{"compound": "Li2ZnF4", "space_group": "I-42m", "method": "r2SCAN, of the electrons alone, at long wavelengths", "refractive index": 1.387, "n_max − n_min": 0.028}
{"compound": "LuCuTeSe", "space_group": "P3m1", "method": "r2SCAN, of the electrons alone", "refractive index": 3.057, "n_max − n_min": 0.190}
{"compound": "RbTaO3", "space_group": "R-3", "method": "r2SCAN, of the electrons alone, at long wavelengths", "refractive index": 1.834, "n_max − n_min": 0.213}
{"compound": "GaF3", "space_group": "Pm-3m", "method": "r2SCAN, of the electrons alone, at long wavelengths", "refractive index": 1.435, "n_max − n_min": 0.000, "lab value": "GaF3 (R-3c): refractive index 1.457 (at 589 nm)"}
{"compound": "BaPb2F6", "space_group": "I4/mmm", "method": "r2SCAN, of the electrons alone, at long wavelengths", "refractive index": 1.687, "n_max − n_min": 0.019}
{"compound": "KNi2S3", "space_group": "R-3m", "method": "r2SCAN, of the electrons alone", "refractive index": 3.206}
{"compound": "wurtzite LiF", "space_group": "P6_3mc", "method": "r2SCAN, of the electrons alone, at long wavelengths", "refractive index": 1.354, "n_max − n_min": 0.004, "lab value": "LiF (Fm-3m): refractive index 1.3915 (single crystal, at 589 nm, 293 K)"}
{"compound": "Na2HfF6", "space_group": "P-3m1", "method": "r2SCAN, of the electrons alone, at long wavelengths", "refractive index": 1.407, "n_max − n_min": 0.004}